Simulation summary

Crystal & Symmetry & Method & Mean onsite force constant of the magnesium atoms [N/m] & Mean onsite force constant of the cadmium atoms [N/m] & Mean onsite force constant of the tellurium atoms [N/m] \\
\hline
tetragonal MgCd$_{3}$Te$_{4}$ (magnesium cadmium telluride) & I-42m & r²SCAN+rVV10 & 81 & 76 & 103 \\